At the r2SCAN+rVV10 level, K2NaSnAs2 [Ibam] shows a ħω_p (intraband, unscreened) of 2.12 eV, a lowest unscreened intraband plasma energy over electric-field directions of 0.88 eV, a lowest plasmon frequency of 0.87 eV, an interband transition threshold of 0.98 eV, a width of the transparency window above the plasmon of 0.11 eV and a solar energy absorption of an opaque layer of 68 %. At the HSE06+D3 level, InGaSeS2 [#36] shows an average volume per atom of 22 A^3/atom. According to DFT (r2SCAN), Au2CdGeS4 [#121] has a theoretical energy band gap of 0.0 eV. According to DFT (r2SCAN), HfZrIn [#107] has an absolute value of the nuclear quadrupole coupling constant of zirconium of 14.1 MHz, a highest pure quadrupole resonance frequency of zirconium of 4.24 MHz, an electric field gradient Vzz at In of -2.83 ×10²¹ V/m², an electric field gradient asymmetry η at the indium nucleus of 0.00, an absolute value of the nuclear quadrupole coupling constant of indium of 52.8 MHz and a highest pure quadrupole resonance frequency of indium of 8.80 MHz. At the DFT (r2SCAN) level, AuCdAs [P3m1] (remark: without LO-TO splitting) shows a top zone-centre optical mode of 139 1/cm. At the DFT (r2SCAN) level, Sr2In2Ga [#12] shows an average volume per atom of 30 A^3/atom. At the MACE-MPA-0 (machine-learned potential) level, ZrAuZn2 [#225] shows a lowest zone-centre optic mode frequency (negative when imaginary) of 90.85 1/cm. At the DFT (r2SCAN) level, Y2Cu4GaAl3 [#115] shows a perceptual lightness L* of 73, a colour parameter a* of 20, a b* value of 5 and a CIE 1976 a,b chroma of 21. At the G0W0 from r2SCAN (with r2SCAN's spin-orbit coupling added) level, KInTe2 [#140] shows a theoretical minimum direct band gap (G0W0+SOC) of 2.45 eV and a theoretical direct QP gap minus fundamental QP gap (G_0W_0, SOC included) of 0.37 eV. At the MS1 level, In3Al2P4Sb [#44] (+1.6% [100] uniaxial strain) shows a theoretical lowest direct bandgap of 1.080 eV. According to DFT (r2SCAN), WPdPt [#44] has a shortest Pd–Pt distance of 2.71 Å and a shortest W–Pd distance of 2.75 Å. According to r2SCAN+U and HSE06, CaMoF6 [#148] has a high-frequency dielectric constant of 2.10, an ionic contribution to the dielectric constant of 3.34, an index of refraction (n) of 1.45, a birefringence magnitude of 0.016, a sub-bandgap reflectance of 0.034 and an αel of 8.36 Å³ per formula unit. At the hybrid DFT (HSE06) level, Ge on Zr's site next to interstitial F in monoclinic ZrO2 [P21/c] (remark: Ge_Zr–F_i(+2) can rearrange into a lower defect; Ge_Zr–F_i can rearrange into a lower defect; the host may rearrange around Ge_Zr–F_i(+2); F_i(+1) can rearrange into a lower defect; F_i can rearrange into a lower defect) shows a binding energy of the complex (isolated defects minus complex) for Ge_Zr^{+} + F_i^{+} → (Ge_Zr-F_i)^{2+} of 0.14 eV. At the DFT (r2SCAN) level, Sr2NiIr2 [#71] shows an absolute value of the nuclear quadrupole coupling constant of nickel of 12.5 MHz and a highest pure quadrupole resonance frequency of nickel of 6.80 MHz. At the r2SCAN+U level, Mn3B7O13F [R3c] shows a G-modulus of 83.9 GPa, a Young's modulus of elasticity of 210 GPa, a Poisson's ratio of 0.25, a calculated density of 3.38 g/cm³, a bulk modulus of 137 GPa and an AU of 0.16. According to r2SCAN+rVV10, Y6Sb2Te3Se [#12] has a C46 of -11.9 GPa. At the r2SCAN+rVV10 level, Rb3Bi2As [C2/c] shows a Rb 4p electron count per atom (filled states) of 6.0, a rubidium 4p band centre (filled states only, Fermi level at zero) of -12.49 eV, a Bi 6s electron count per atom (filled states) of 1.8, a bismuth 6s band centre (filled states only, Fermi level at zero) of -10.68 eV, a Bi 6p electron count per atom (filled states) of 3.7 and a bismuth 6p band centre (filled states only, Fermi level at zero) of -2.12 eV. At the DFT (r2SCAN) level, CuPtGaO4 [#74] (600 K) shows a κL ∥ a (within one 100 nm grain) of 2.6 W m-1 K-1, an intragrain lattice thermal conductivity along b for a grain size of 100 nm of 3.1 W m-1 K-1 and a c-axis κph within one 100 nm crystallite of 2.3 W m-1 K-1. According to r2SCAN+rVV10, Sr2MgAs2 [#72] has an absolute value of the nuclear quadrupole coupling constant of magnesium of 2.35 MHz, a highest pure quadrupole resonance frequency of magnesium of 0.701 MHz, an electric field gradient Vzz at As of 3.41 ×10²¹ V/m², an electric field gradient asymmetry η at the arsenic nucleus of 0.82, an absolute value of the nuclear quadrupole coupling constant of arsenic of 25.7 MHz and a highest pure quadrupole resonance frequency of arsenic of 14.2 MHz. According to hybrid DFT (HSE06), Cu4TeS3 [#31] has a theoretical energy band gap of 0.0 eV. At the r2SCAN+U level, Sr2GaMoO6 [#14] shows a hole mass 2° off the ab-plane normal of 2.9 m_0, a hole eff. mass (b direction) of 5.2 m_0 and a mh at 2° to [100] of 6.1 m_0. At the r2SCAN0 level, Ba2V4Te3O18 [#15] shows a theoretical direct band gap of 5.35 eV. At the HSE06+SOC level, electrons in the conduction band of YAlTeO6 [#163] shows a max. power factor/τ (T = 300 K) of 8.4 ×10¹⁰ W/(m K² s), a max. power factor/τ (T = 600 K) of 19 ×10¹⁰ W/(m K² s) and a max. power factor/τ (T = 900 K) of 28 ×10¹⁰ W/(m K² s). According to r2SCAN+rVV10, La8GeSe3S4 [#166] has a ħω_p (intraband, unscreened) of 3.26 eV, a lowest unscreened intraband plasma energy over electric-field directions of 3.02 eV, a lowest plasmon frequency of 11.75 eV, a solar energy absorption of an opaque layer of 52 %, a daylight transmittance of a 10 nm film of 64 % and a width of the hyperbolic region of 0.00 eV.